crystal  symmetry  case  method  result
orthorhombic Ba2Nb2O7  Cmcm  gap: own, wavelength: 589, thickness: 500  r²SCAN  calculated energy of the absorption threshold above the fundamental gap 0.46 eV; calculated Kane energy EP of the lowest direct interband transition 0.03 eV; refractive index n (λ = 589 nm) 2.20; double refraction for 589 nm light 0.104
tetragonal Al2BiS4  P4/nnc  -  r²SCAN  hull distance 0.0 meV per atom; E_coh 4.07 eV per atom; calculated density 3.75 g/cm3; formation energy per atom including spin-orbit coupling -1.003 eV per atom
orthorhombic perovskite PZO  Pbam  nitrogen dopant on an oxygen site (N_O), crystallographic site 4f, (x, y, z) = (0, 0.5, 0.27)  r2SCAN with HSE06 band edges  N_unpaired (q = +2) 1; N_unpaired (q = +1) 0.00; N_unpaired (q = -1) 0.00
orthorhombic Si5Ta6  Ibam  -  r²SCAN  electronic density of states at the Fermi level N(EF) 0.44 per eV per atom